{"formula": "C10H10BrF6N2P", "sg": "P21/c, no. 14", "xc": "r²SCAN+rVV10", "E_f [eV/atom]": -0.70}
{"formula": "LaMnN2", "sg": "Pmmn", "xc": "r²SCAN and PBEsol+U", "highest polar LO phonon frequency [cm-1]": 679}
{"formula": "Ni2TiIn", "sg": "Fm-3m", "case": "(110) surface, no spin", "xc": "r2SCAN", "workfunction [eV]": 4.40}
{"formula": "C13H13CuKN2O3S", "sg": "P-1, no. 2", "xc": "r²SCAN+rVV10", "bulk elastic modulus [GPa]": 16}
{"formula": "hafnium zirconium scandium oxide glass (Hf0.45Zr0.37Sc0.18O1.91)", "xc": "r²SCAN+rVV10", "remark": "a learned potential made the glass", "harmonic specific heat at 100 K [J g⁻¹ K⁻¹]": 0.140, "harmonic specific heat at 150 K [J g⁻¹ K⁻¹]": 0.219, "harmonic specific heat at 200 K [J g⁻¹ K⁻¹]": 0.281, "harmonic specific heat at 250 K [J g⁻¹ K⁻¹]": 0.327, "harmonic specific heat at 300 K [J g⁻¹ K⁻¹]": 0.360, "harmonic specific heat at 400 K [J g⁻¹ K⁻¹]": 0.402}
{"formula": "SnGe2O6", "sg": "P-31m", "xc": "RS-DDH", "calculated energy gap [eV]": 3.87}
{"formula": "Zn0.1875Cd0.8125Te/Cd0.125Mg0.875Te heterojunction, strained to Zn0.125Cd0.875Te (001)", "xc": "HSE06 + spin-orbit coupling", "Ec(Cd0.125Mg0.875Te) - Ec(Zn0.1875Cd0.8125Te) [eV]": 0.763, "Ev(Zn0.1875Cd0.8125Te) - Ev(Cd0.125Mg0.875Te) [eV]": 0.602, "calculated band gap Eg of Zn0.1875Cd0.8125Te [eV]": 1.33, "calculated band gap Eg of Cd0.125Mg0.875Te [eV]": 2.69}
{"formula": "C18H34B2FeN2", "sg": "P-1, no. 2", "xc": "r²SCAN+rVV10", "E_hull [meV per atom]": 188, "cohesive energy [eV/atom]": 4.41, "density ρ [g/cm³]": 1.29}